Calculated properties

Nd5Sb3 (P63/mcm) / r²SCAN+rVV10 (remark: 4f moments left out) / total magnetic moment per formula unit: 0.00 μB